Computed values

Nb₅Ga₂Sn [Fmmm, orthorhombic] by r²SCAN => real part ε1 of the complex permittivity for 633 nm light 4.6, absorptive part ε2 of the complex permittivity for 633 nm light 24
DyBi₂O₄I [P4/mmm, tetragonal], Zr substitutional on Dy by HSE06 (remark: 4f levels left out) => (0/+1) donor level above the valence band 2.17 eV, donor ionization energy (0/+1) 0.00 eV
Sc₂W₄Al₃C₃ [C2/c, monoclinic] by r²SCAN => DOS(EF) 0.52 per eV per atom
Ag2MgSiS4 [I-4] by r²SCAN => dimensionless Fröhlich coupling strength for electrons 0.588, polaron binding energy for electrons 24 meV, electron polaron effective mass 0.28 m_e, αh 1.28, Eb (hole polaron) 52 meV, polaronic hole mass 1.5 m_e